Calculated properties

Q: What does r²SCAN give for Sr2GdTaO6 in C2/m?
A: The energy above hull (E_hull) is 10 meV per atom, the cohesive energy of the solid is 6.67 eV/atom, the crystallographic density D_x is 7.02 g/cm³ and the ΔH_f (incl. SOC) is -3.408 eV/atom.

Q: What does HSE give for SrMgS2O8 in R-3, No. 148?
A: The lowest zone-center optical phonon frequency (negative if imaginary) is 83.99 1/cm.

Q: What does r²SCAN give for Ca2CrN3 in P-1, No. 2?
A: The 44 component of the elastic stiffness tensor in Voigt notation is 74.5 GPa, the 55 component of the elastic stiffness tensor in Voigt notation is 45.6 GPa, the 66 component of the elastic stiffness tensor in Voigt notation is 48.6 GPa, the 14 component of the elastic stiffness tensor in Voigt notation is 0.3 GPa, the 15 component of the elastic stiffness tensor in Voigt notation is -8.8 GPa and the 16 component of the elastic stiffness tensor in Voigt notation is -13.9 GPa.

Q: What does r2SCAN+rVV10 give for the Pd(111)–BaO(001) interface (remark: this method failed a lab check: a work of adhesion's change between two substrates)?
A: The interfacial work of separation is 1.13 J/m2, the work of adhesion (capped at twice the metal surface energy) is 1.13 J/m2 and the Young's contact angle is 114 deg.

Task: estimate the r²SCAN result for Y2Rh3Si in R-3m.
Answer: shear modulus G 58.7 GPa, modulus of elasticity in tension 156 GPa, Poisson coefficient 0.33, crystallographic density D_x 8.28 g/cm³, incompressibility K 153 GPa and elastic anisotropy (universal index) 1.3

Task: estimate the r²SCAN result for Y5Mg4Ru4 in I4/m, No. 87.
Answer: wavelength at the reflectance minimum 550 nm and reflectance at the dip minimum 57 %

Q: What does r²SCAN give for MoCo2 in Cmcm, No. 63?
A: The volume dependence of the magnetic moment, ∂ln m/∂ln V is 2.74 and the incompressibility K is 193 GPa.

Q: What does r2SCAN+rVV10 give for amorphous Sb54Ge13Te33 (remark: a learned potential made the glass; this method failed its lab check; its conductivities tend to be low)?
A: The Allen-Feldman thermal conductivity at room temperature is 0.161 W/m·K and the thermal diffusivity at room temperature is 0.131 mm²/s.

Task: estimate the HSE06 + spin-orbit coupling result for conduction-band electrons in AgSn2As3 in Cc, No. 9.
Answer: 900 K Seebeck coefficient when doped to 1e+18 carriers per cubic centimeter -61 μV/K, 900 K Seebeck coefficient when doped to 1e+19 carriers per cubic centimeter -101 μV/K and 900 K Seebeck coefficient when doped to 1e+20 carriers per cubic centimeter -142 μV/K

Task: estimate the HSE result for Gd6RuCl10 in P-1, No. 2.
Answer: computed VBM–CBM gap 0.70 eV

Task: estimate the r²SCAN result for Nb4SnC2N in P-6m2, No. 187.
Answer: N quadrupolar coupling constant C_Q (absolute value) 0.248 MHz and N NQR frequency ν_NQR (highest line) 0.186 MHz

Task: estimate the r²SCAN result for MgCdPtO4 in Imma, No. 74.
Answer: effective hole mass along the crystallographic c axis 1.6 m0, hole eff. mass (a direction) 2.0 m0 and hole effective mass along b 3.1 m0